{"compound": "SrYZn₂", "space_group": "P4/mmm, No. 123", "method": "r²SCAN", "NN Y–Zn separation [angstrom]": 3.04, "NN Sr–Zn separation [angstrom]": 3.41}
{"compound": "AuN₂Te", "space_group": "P-1, No. 2", "method": "r²SCAN with spin–orbit coupling", "remark": "The undoped crystal's own electrons and holes change the coefficient by 10 μV/K or more up to 10¹⁸ per cm³ at 600 K and up to 10¹⁹ at 900 K, and the second set's often at heavier doping and lower temperature too. Those values hang on the gap, and on giving electrons and holes the same relaxation time. r2SCAN usually makes a gap too narrow. HSE06 gives these bands a gap of 1.13 eV", "undoped Seebeck coefficient at 600 K [μV/K]": -99, "undoped Seebeck coefficient at 900 K [μV/K]": -92}
{"compound": "Ta₄FePt", "space_group": "P4/mcc, No. 124", "method": "r²SCAN", "magnetisation μ_0M [T]": 0.089, "Fermi-level spin polarization [%]": 4}
{"compound": "Mn₂Nb₂₀O₁₇", "space_group": "I4/mmm, No. 139", "system": "double counting: following, bands: pbesol, kelvin: 600", "method": "PBEsol+DMFT at 600 K", "relative DMFT spectral weight of the magnetic ions at the poorer gap edge (taken as 0 for no gap or a gap set by a wide band) [%]": 0.00}
{"compound": "DyPtGe2", "space_group": "Immm", "method": "r²SCAN", "CIELAB lightness": 75, "colour parameter a*": 0.00, "CIE 1976 b* coordinate": 1, "CIELAB chroma C*": 1}
{"compound": "C₁₉H₂₀O₄", "space_group": "P1, No. 1", "method": "r²SCAN+rVV10", "bulk modulus B [GPa]": 14}
{"compound": "In₆S₇", "space_group": "P2₁/m, No. 11", "system": "Cl_S defect, site 2e at 0.83 0.25 0.97", "method": "HSE06", "(0/+) level relative to the valence band maximum [eV]": 0.81, "(0/+) level's depth below the conduction band minimum [eV]": 0.00}
{"compound": "Na5AuP2", "space_group": "P63/mmc", "method": "HSE06", "computed E_g^dir [eV]": 1.22, "bandgap calculated with spin–orbit coupling (SOC) [eV]": 0.94, "computed minimum direct band gap with spin-orbit coupling [eV]": 1.20}
{"compound": "ZnSe₂O₅", "space_group": "C2/c, No. 15", "method": "r²SCAN", "rigidity modulus [GPa]": 26.1, "modulus of elasticity in tension [GPa]": 67.1, "Poisson's ratio": 0.28, "ρ_calc [g/cm^3]": 4.70, "bulk modulus −V(∂P/∂V) [GPa]": 45.4, "A^U": 1.3}
{"compound": "BiMgO(PO4)", "space_group": "P21/c", "method": "r²SCAN", "hole eff. mass (b direction) [m_e]": 2.1, "m* of holes at 19° from the a-axis [m_e]": 3.9, "effective mass of holes at 19° to the ab-plane normal [m_e]": 7.0}
{"compound": "β-GaS", "method": "rVV10", "lowest q = 0 optical phonon frequency ν_opt (minus sign if imaginary) [cm-1]": 24.02}
{"compound": "Mo₂O₂(PO₄)(P₂O₇)", "space_group": "P-1, No. 2", "method": "r²SCAN+U", "atomic volume [Å^3/atom]": 14.4}
{"compound": "GaGeTe/PtSeTe heterobilayer", "method": "r²SCAN+rVV10 with HSE06 band edges", "remark": "this method failed a lab check: barrier for holes", "valence band offset E_v(PtSeTe) − E_v(GaGeTe) [eV]": 0.532}
{"compound": "Hf₉In₂Ga₂₅", "space_group": "C2/m, No. 12", "system": "close pair", "method": "MACE-MPA-0 (machine-learned potential)", "pairwise interaction energy ΔE_int (positive = repulsive) [eV]": -0.016}
{"compound": "a-In₀.₀₈As₀.₄₉Se₀.₄₃", "method": "r²SCAN with HSE06's shift", "remark": "a learned potential made the glass", "n(1550 nm)": 3.139}
{"compound": "Ta2Al3", "space_group": "C2/m", "method": "r²SCAN", "single-crystal elastic constant C44 [GPa]": 143, "single-crystal elastic constant C55 [GPa]": 91.6, "single-crystal elastic constant C66 [GPa]": 117, "single-crystal elastic constant C15 [GPa]": 22.3, "single-crystal elastic constant C25 [GPa]": -11.3, "single-crystal elastic constant C35 [GPa]": -2.5}